Compound & Symmetry & System & Functional & Result \\
\hline
stannite copper manganese tin sulfide & I$\bar{4}$2m, tetragonal & at a temperature of 300 K & r2SCAN meta-GGA & third- to second-order force ratio F$_{3}$/F$_{2}$ in percent at classical thermal displacements 22; percent of heat-carrying phonon scattering due to four-phonon processes 23; Wigner coherence term as a percentage of total κ$_{L}$ 2 \\
Fe2Se3S & Pm & at 600 K & r2SCAN meta-GGA & third- to second-order force ratio F$_{3}$/F$_{2}$ in percent at classical thermal displacements 15; percent of heat-carrying phonon scattering due to four-phonon processes 8; Wigner coherence term as a percentage of total κ$_{L}$ 1 \\
ordered In$_{0.75}$Al$_{0.25}$Sb & I$\bar{4}$2m, tetragonal & at a temperature of 600 K & r2SCAN+rVV10 & third- to second-order force ratio F$_{3}$/F$_{2}$ in percent at classical thermal displacements 26; percent of heat-carrying phonon scattering due to four-phonon processes 30; Wigner coherence term as a percentage of total κ$_{L}$ 2 \\
Ti$_{6}$O & P$\bar{3}$1c, trigonal & at a temperature of 600 K & r2SCAN meta-GGA & third- to second-order force ratio F$_{3}$/F$_{2}$ in percent at classical thermal displacements 20; percent of heat-carrying phonon scattering due to four-phonon processes 5; Wigner coherence term as a percentage of total κ$_{L}$ 8 \\
Ba2CaBi2 & Cmc21 & at 300 K & r2SCAN+rVV10 & third- to second-order force ratio F$_{3}$/F$_{2}$ in percent at classical thermal displacements 19; percent of heat-carrying phonon scattering due to four-phonon processes 8; Wigner coherence term as a percentage of total κ$_{L}$ 6 \\
BaSiAs$_{2}$ & I$\bar{4}$2d, tetragonal & at a temperature of 300 K & r2SCAN+rVV10 & third- to second-order force ratio F$_{3}$/F$_{2}$ in percent at classical thermal displacements 19; percent of heat-carrying phonon scattering due to four-phonon processes 10; Wigner coherence term as a percentage of total κ$_{L}$ 6 \\
PdCs$_{2}$As$_{2}$ & Cmcm, orthorhombic & at a temperature of 300 K & r2SCAN+rVV10 & third- to second-order force ratio F$_{3}$/F$_{2}$ in percent at classical thermal displacements 23; percent of heat-carrying phonon scattering due to four-phonon processes 16; Wigner coherence term as a percentage of total κ$_{L}$ 11 \\
CaCu3Fe2Sb2O12 & Pn-3 & at 600 K & r2SCAN+U & third- to second-order force ratio F$_{3}$/F$_{2}$ in percent at classical thermal displacements 21; percent of heat-carrying phonon scattering due to four-phonon processes 10; Wigner coherence term as a percentage of total κ$_{L}$ 22 \\
Cr3Se3S & Cm & at 300 K & r2SCAN meta-GGA & third- to second-order force ratio F$_{3}$/F$_{2}$ in percent at classical thermal displacements 18; percent of heat-carrying phonon scattering due to four-phonon processes 4; Wigner coherence term as a percentage of total κ$_{L}$ 2 \\
Na4Al3Ge3O12Br & P-43n & at 600 K & r2SCAN meta-GGA & third- to second-order force ratio F$_{3}$/F$_{2}$ in percent at classical thermal displacements 23; percent of heat-carrying phonon scattering due to four-phonon processes 20; Wigner coherence term as a percentage of total κ$_{L}$ 29 \\
double perovskite BiLaSr$_{2}$O$_{6}$ & - & at a temperature of 300 K & r2SCAN meta-GGA & third- to second-order force ratio F$_{3}$/F$_{2}$ in percent at classical thermal displacements 17; percent of heat-carrying phonon scattering due to four-phonon processes 16; Wigner coherence term as a percentage of total κ$_{L}$ 22 \\
zinc metavanadate & Pbcn, orthorhombic & at a temperature of 600 K & r2SCAN meta-GGA & third- to second-order force ratio F$_{3}$/F$_{2}$ in percent at classical thermal displacements 21; percent of heat-carrying phonon scattering due to four-phonon processes 14; Wigner coherence term as a percentage of total κ$_{L}$ 47 \\
MnCrP$_{2}$O$_{8}$ & P2$_{1}$/m, monoclinic & at a temperature of 300 K & r2SCAN+U & third- to second-order force ratio F$_{3}$/F$_{2}$ in percent at classical thermal displacements 13; percent of heat-carrying phonon scattering due to four-phonon processes 6; Wigner coherence term as a percentage of total κ$_{L}$ 3 \\
B8 aluminum phosphide & - & at a temperature of 300 K & r2SCAN meta-GGA & third- to second-order force ratio F$_{3}$/F$_{2}$ in percent at classical thermal displacements 18; percent of heat-carrying phonon scattering due to four-phonon processes 8; Wigner coherence term as a percentage of total κ$_{L}$ 5 \\
RuMg$_{2}$H$_{4}$ & Cmcm, orthorhombic & at a temperature of 300 K & r2SCAN meta-GGA & third- to second-order force ratio F$_{3}$/F$_{2}$ in percent at classical thermal displacements 18; percent of heat-carrying phonon scattering due to four-phonon processes 11; Wigner coherence term as a percentage of total κ$_{L}$ 4 \\
GaInO$_{3}$ II & - & at a temperature of 300 K & r2SCAN meta-GGA & third- to second-order force ratio F$_{3}$/F$_{2}$ in percent at classical thermal displacements 16; percent of heat-carrying phonon scattering due to four-phonon processes 4; Wigner coherence term as a percentage of total κ$_{L}$ 1 \\
CaNiP2O7 & P-1 & at 300 K & r2SCAN+U & third- to second-order force ratio F$_{3}$/F$_{2}$ in percent at classical thermal displacements 13; percent of heat-carrying phonon scattering due to four-phonon processes 14; Wigner coherence term as a percentage of total κ$_{L}$ 24 \\
Al$_{3}$MnZn$_{2}$S$_{8}$ & R$\bar{3}$m, rhombohedral & at a temperature of 300 K & r2SCAN meta-GGA & third- to second-order force ratio F$_{3}$/F$_{2}$ in percent at classical thermal displacements 17; percent of heat-carrying phonon scattering due to four-phonon processes 4; Wigner coherence term as a percentage of total κ$_{L}$ 5 \\
URb$_{2}$Si$_{4}$O$_{12}$ & P$\bar{1}$, triclinic & at a temperature of 300 K & r2SCAN meta-GGA & third- to second-order force ratio F$_{3}$/F$_{2}$ in percent at classical thermal displacements 14 \\
dinickel germanide & Pnma, orthorhombic & at a temperature of 600 K & r2SCAN meta-GGA & third- to second-order force ratio F$_{3}$/F$_{2}$ in percent at classical thermal displacements 30; percent of heat-carrying phonon scattering due to four-phonon processes 17; Wigner coherence term as a percentage of total κ$_{L}$ 32 \\
AlRuCoTi & F$\bar{4}$3m, cubic & at a temperature of 300 K & r2SCAN meta-GGA & third- to second-order force ratio F$_{3}$/F$_{2}$ in percent at classical thermal displacements 9; percent of heat-carrying phonon scattering due to four-phonon processes 4; Wigner coherence term as a percentage of total κ$_{L}$ 0.00 \\
copper(II) bromide & C2/m, monoclinic & at a temperature of 300 K & r2SCAN+rVV10 & third- to second-order force ratio F$_{3}$/F$_{2}$ in percent at classical thermal displacements 23; percent of heat-carrying phonon scattering due to four-phonon processes 26; Wigner coherence term as a percentage of total κ$_{L}$ 3 \\
calcium orthogermanate & Fddd, orthorhombic & at a temperature of 300 K & r2SCAN meta-GGA & third- to second-order force ratio F$_{3}$/F$_{2}$ in percent at classical thermal displacements 16; percent of heat-carrying phonon scattering due to four-phonon processes 5; Wigner coherence term as a percentage of total κ$_{L}$ 7 \\
CuKO & I4/mmm, tetragonal & at a temperature of 300 K & r2SCAN meta-GGA & third- to second-order force ratio F$_{3}$/F$_{2}$ in percent at classical thermal displacements 24; percent of heat-carrying phonon scattering due to four-phonon processes 10; Wigner coherence term as a percentage of total κ$_{L}$ 6 \\
gallium selenide & P$\bar{6}$m2, hexagonal & at a temperature of 300 K & r2SCAN+rVV10 & third- to second-order force ratio F$_{3}$/F$_{2}$ in percent at classical thermal displacements 17; percent of heat-carrying phonon scattering due to four-phonon processes 9; Wigner coherence term as a percentage of total κ$_{L}$ 0.00 \\
BaSrAs2 & P-62m & at 300 K & r2SCAN+rVV10 & third- to second-order force ratio F$_{3}$/F$_{2}$ in percent at classical thermal displacements 22; percent of heat-carrying phonon scattering due to four-phonon processes 7; Wigner coherence term as a percentage of total κ$_{L}$ 8 \\
VOBr & Pmmn & at 300 K & r2SCAN+U+rVV10 & third- to second-order force ratio F$_{3}$/F$_{2}$ in percent at classical thermal displacements 16; percent of heat-carrying phonon scattering due to four-phonon processes 19; Wigner coherence term as a percentage of total κ$_{L}$ 1 \\
ScFeAg$_{2}$O$_{4}$ & P$\bar{3}$m1, trigonal & at a temperature of 300 K & r2SCAN+U & third- to second-order force ratio F$_{3}$/F$_{2}$ in percent at classical thermal displacements 17; percent of heat-carrying phonon scattering due to four-phonon processes 16; Wigner coherence term as a percentage of total κ$_{L}$ 1 \\
GaCa$_{6}$N$_{5}$ & P6$_{3}$/mcm, hexagonal & at a temperature of 300 K & r2SCAN meta-GGA & third- to second-order force ratio F$_{3}$/F$_{2}$ in percent at classical thermal displacements 17; percent of heat-carrying phonon scattering due to four-phonon processes 15; Wigner coherence term as a percentage of total κ$_{L}$ 15 \\
TiMgAg$_{2}$S$_{4}$ & I$\bar{4}$, tetragonal & at a temperature of 300 K & r2SCAN meta-GGA & third- to second-order force ratio F$_{3}$/F$_{2}$ in percent at classical thermal displacements 23; percent of heat-carrying phonon scattering due to four-phonon processes 35; Wigner coherence term as a percentage of total κ$_{L}$ 24 \\
RuYNaH$_{6}$ & F$\bar{4}$3m, cubic & at a temperature of 300 K & r2SCAN meta-GGA & third- to second-order force ratio F$_{3}$/F$_{2}$ in percent at classical thermal displacements 19 \\
IrSiTe & P2$_{1}$/c, monoclinic & at a temperature of 300 K & r2SCAN meta-GGA & third- to second-order force ratio F$_{3}$/F$_{2}$ in percent at classical thermal displacements 12; percent of heat-carrying phonon scattering due to four-phonon processes 3; Wigner coherence term as a percentage of total κ$_{L}$ 0.00 \\